Calculated properties

| Crystal | Theory | Remark | n at 1550 nm |
|---|---|---|---|
| amorphous Ge31Te50S19 | r2SCAN with HSE06's shift | a learned potential made the glass | 3.701 |
| Ge0.25Te0.25Se0.25S0.25 glass | r2SCAN with HSE06's shift | a learned potential made the glass | 2.754 |
| Se76Ge17As7 glass | r2SCAN with HSE06's shift | a learned potential made the glass | 2.496 |
| Ge36Te27As21S16 glass | r2SCAN with HSE06's shift | a learned potential made the glass | 3.997 |
| Se76Si15Sn9 glass | r2SCAN with HSE06's shift | a learned potential made the glass | 2.489 |
| Se75Te9Ge8Si8 glass | r2SCAN with HSE06's shift | a learned potential made the glass | 2.610 |
| amorphous Ge20S68Te12 | r2SCAN with HSE06's shift | a learned potential made the glass | 2.306 |
| amorphous Ge21Te65S14 | r2SCAN with HSE06's shift | a learned potential made the glass | 3.950 |
| Se40Sb25As23Ge12 glass | r2SCAN with HSE06's shift | a learned potential made the glass | 3.417 |